When AlCe<sub>3</sub>S<sub>6</sub> (space group Cmc2<sub>1</sub>) is calculated with DFT-r2SCAN, the atomic volume is 25 A^3/atom.

When In3NbP2Cl2 (space group Fmm2) is calculated with rev-vdW-DF2, the electronic density of states near the Fermi level (within about 0.2 eV) is 0.086 states/eV per atom.